Formula & Space group & Theory & Result \\
\hline
monoclinic Ag$_{2}$Hf$_{2}$NbO$_{10}$P & C2, No. 5 & TM & cell volume V (Z = 2) 435.3 Å³ \\
Pd7Sb & Fm-3m & HSE & unit-cell volume (Z = 4) 494.6 Å³ \\